Simulation summary

At the r²SCAN level, the (111) surface of BaCu2O3 (space group Cmmm) (ending in O over Cu) shows a surface formation energy of 0.7 J/m2.
At the r²SCAN level, tetragonal Si5GeSn4 (space group I-4m2, #119) (pressure: 2 GPa) shows a lowest Γ-point phonon frequency excluding acoustic modes (imaginary reported as negative) of 58.68 cm⁻¹.
At the r²SCAN level, Ni2GeSi (space group Pmn21) shows an electrical resistivity at 300 K of 11 μΩ cm.
According to HSE06, Cl_{F} in triclinic SnPF7 (space group P1, #1) (site at 0.54 0.92 0.87, multiplicity 1, Wyckoff letter a) has a (+2/0) transition level above the valence band of 1.42 eV and a (+2/0) transition level below the conduction band of 4.82 eV.